Simulation summary

We ran HSE06+SOC on CB electrons in scheelite-type HfGeO4 and found that its highest power factor over relaxation time (300 K) is 18 ×10¹⁰ W/(m K² s), its highest power factor over relaxation time (600 K) is 47 ×10¹⁰ W/(m K² s) and its highest power factor over relaxation time (900 K) is 68 ×10¹⁰ W/(m K² s).
We ran HSE06+SOC on CB electrons in tarbuttite (Zn2(PO4)(OH)) and found that its highest power factor over relaxation time (300 K) is 2.7 ×10¹⁰ W/(m K² s), its highest power factor over relaxation time (600 K) is 7.6 ×10¹⁰ W/(m K² s) and its highest power factor over relaxation time (900 K) is 14 ×10¹⁰ W/(m K² s).
When hole transport in Zn2Sn2SbP3 in C2 is calculated with HSE06+SOC, the highest power factor over relaxation time (300 K) is 7.6 ×10¹⁰ W/(m K² s), the highest power factor over relaxation time (600 K) is 28 ×10¹⁰ W/(m K² s) and the highest power factor over relaxation time (900 K) is 55 ×10¹⁰ W/(m K² s).
When holes in Cu2BeGeS4 in I-42m is calculated with r2SCAN+SOC (remark: The undoped crystal's own electrons and holes change the coefficient by 10 μV/K or more up to 10¹⁸ per cm³ at 600 K and up to 10¹⁹ at 900 K, and the second set's often at heavier doping and lower temperature too. Those values, of which some even have their sign reversed, hang on the gap, and on giving electrons and holes the same relaxation time. r2SCAN usually makes a gap too narrow. HSE06 gives these bands a gap of 1.53 eV), the highest power factor over relaxation time (300 K) is 9.5 ×10¹⁰ W/(m K² s), the highest power factor over relaxation time (600 K) is 30 ×10¹⁰ W/(m K² s) and the highest power factor over relaxation time (900 K) is 55 ×10¹⁰ W/(m K² s).